First-principles data

Within r2SCAN meta-GGA, tetragonal ordered Mg₂.₅Zn₀.₅Cu₂ in P4/mmm, no. 123 is found to have a mean atoms-in-molecules (AIM) charge on Mg of 1.55 e, a mean atoms-in-molecules (AIM) charge on Cu of -1.59 e and a mean atoms-in-molecules (AIM) charge on Zn of -1.40 e. Within r2SCAN+rVV10, tetragonal intermetallic ZrInBi in I4/mmm, no. 139 is found to have a mean atoms-in-molecules (AIM) charge on Zr of 0.89 e, a mean atoms-in-molecules (AIM) charge on In of -0.16 e and a mean atoms-in-molecules (AIM) charge on Bi of -0.73 e.